Simulation summary

- ReSmBa2O6 [#225]: DFT-r2SCAN bulk modulus divided by modulus of rigidity 2.46, vl 5.50 km s⁻¹, shear sound velocity 2.82 km s⁻¹, average speed of sound 3.16 km s⁻¹, θD 380 K, minimum lattice thermal conductivity κ_min 1.0 W/mK